DFT results

## intermetallic NiIrCuSn (F-43m)
DFT (r2SCAN) results
energy above the convex hull: 84 meV/atom
cohesive energy per atom: 4.79 eV per atom
density of states at the Fermi level: 0.56 per eV per atom
bare Sommerfeld coefficient: 5.28 mJ/(mol K²)
theoretical density: 12.75 g/cm3
ΔHf (incl. SOC): -0.043 eV per atom

## a-Al0.6Mg0.34Zr0.06O1.36
r2SCAN+rVV10 results
remark: a learned potential made the glass
vibrational contribution to the entropy at 300 K: 1.73 k_B per atom
energy of zero-point motion: 84.5 meV/atom

## NbO2 (niobium dioxide) (Pnma)
PBEsol+DMFT results
Sommerfeld constant: 7.203 mJ/(mol K²)

## intermetallic Pd2Au4Bi3 (C2/m)
DFT (r2SCAN) results
energy above the convex hull: 134 meV/atom
cohesive energy per atom: 3.21 eV per atom
density of states at the Fermi level: 0.34 per eV per atom
bare Sommerfeld coefficient: 7.29 mJ/(mol K²)
theoretical density: 14.55 g/cm3
ΔHf (incl. SOC): 0.056 eV per atom

## Y3PtAgAuIn3 (P-6)
DFT (r2SCAN) results
energy above the convex hull: 0.0 meV/atom
cohesive energy per atom: 4.36 eV per atom
density of states at the Fermi level: 0.35 per eV per atom
bare Sommerfeld coefficient: 7.29 mJ/(mol K²)
theoretical density: 9.13 g/cm3
ΔHf (incl. SOC): -0.867 eV per atom

## intermetallic TiMnPt2 (I4/mmm)
r2SCAN, harmonic results
upper-to-lower edge frequency ratio of the lowest phonon band gap (r2SCAN, 1 if no gap): 1
zero-point energy (r2SCAN): 29.2 meV/atom
DFT (r2SCAN) vibrational entropy at T = 298 K: 139.2 J/(mol K)

## intermetallic CoPdNi3 (Imm2)
PBEsol+DMFT results
Sommerfeld constant: 132.75 mJ/(mol K²)

## intermetallic VFe2Rh (P4/mmm)
DFT (r2SCAN) results
energy above the convex hull: 60 meV/atom
cohesive energy per atom: 5.04 eV per atom
density of states at the Fermi level: 0.73 per eV per atom
bare Sommerfeld coefficient: 6.88 mJ/(mol K²)
theoretical density: 8.60 g/cm3